First-principles data

formula  symmetry  method  result
tetragonal Ir2YP  I4_1/amd  PBEsol  ΔE_f -1.0 eV per atom
Ca3Si2P4  P21/c  HSE06+SOC  Seebeck coefficient along the most conductive principal axis at 900 K without doping -502 μV/K; zero-doping Seebeck coefficient at 900 K in the second most conductive principal direction -291 μV/K